DFT results

| crystal | space group | functional | remark | result |
|---|---|---|---|---|
| K2Mg2SbBi | #99 | PET-OMat-S (machine-learned potential) | - | conventional cell volume 202.1 Å³; number of formula units Z 1 |
| Hf2Si2PCl | P4mm | DFT (PBE) | - | cell volume V (6 atoms) 103.3 Å³ |
| SrAg2GeCl6 | #146 | DFT (PBEsol) | - | volume of the conventional unit cell (hexagonal axes) 761.3 Å³; number of formula units Z 3; volume per atom 25.38 Å³ |
| lanthanum oxide LaO | #217 | r2SCAN+D3(BJ)-ATM | - | volume of the conventional unit cell (Z = 8) 414.7 Å³ |
| lanthanum beryllium oxide La2BeO4 | #62 | r2SCAN meta-GGA | - | cell volume 427.8 Å³; number of atoms in the cell 28 |
| Cd2Pt2SiGe | Pmc21 | PET-OMAD-S (machine-learned potential) | doubtful: it relaxed to a cell whose proportions differ from the given one's by over 8% | unit cell volume 203.4 Å³; number of atoms in the cell 12; volume per atom 16.95 Å³ |
| Ge2O3Se | #5 | r2SCAN+rVV10 | - | volume of the conventional unit cell 218.8 Å³; number of atoms in the cell 12 |
| intermetallic MoNi2 | #227 | r2SCAN-L | - | unit cell volume (Z = 8) 291.2 Å³; volume per atom 12.13 Å³ |
| Ir4Ni5 | I4/mmm | PET-OMat-S (machine-learned potential) | - | unit-cell volume 226.0 Å³; number of formula units Z 2 |
| MoSeTe | #186 | DFT-LDA | - | unit cell volume (6 atoms) 129.5 Å³; volume per atom 21.59 Å³ |
| intermetallic Mg5Rh4Pt | #123 | r2SCAN meta-GGA | - | cell volume (Z = 1) 148.6 Å³ |
| Al2Ga4N3Sb3 | #8 | PET-MAD-S 1.6 (machine-learned potential) | - | volume of the unit cell (Z = 2) 439.3 Å³ |